Simulation summary

Task: estimate the DFT (r2SCAN) result for CaCd2As2 (#164).
Answer: net spin moment 0.00 μB per atom

Task: estimate the r²SCAN+rVV10 result for Ho2Sb3Te (P4mm) (remark: 4f moments left out).
Answer: net spin moment 0.00 μB per atom

Q: What does DFT (r2SCAN) give for Hf2ZrN (#194)?
A: The net spin moment is 0.00 μB per atom.

Q: What does DFT (PBEsol) give for Mg4Cr4P4Br3Cl (#44)?
A: The net spin moment is 1.00 μB per atom.

Q: What does r²SCAN+rVV10 give for Pb5Ti2O9 (#44)?
A: The net spin moment is 0.00 μB per atom.

Task: estimate the DFT (r2SCAN) result for PbPd(CO3)2 (#2).
Answer: net spin moment 0.00 μB per atom

Task: estimate the DFT (PBE) result for SrYPt2 (Cmcm).
Answer: net spin moment 0.00 μB per atom

Task: estimate the DFT (PBEsol) result for MgNiH3 (Pm-3m).
Answer: net spin moment 0.00 μB per atom

Q: What does r²SCAN+rVV10 give for NaLaCdAs2 (#36)?
A: The net spin moment is 0.00 μB per atom.

Task: estimate the DFT (r2SCAN) result for antiperovskite Ni3CuN.
Answer: net spin moment 0.20 μB per atom

Task: estimate the r²SCAN+rVV10 result for In2SeS (C2/c).
Answer: net spin moment 0.00 μB per atom

Task: estimate the DFT (PBE) result for Mn3InC (#166).
Answer: net spin moment 0.00 μB per atom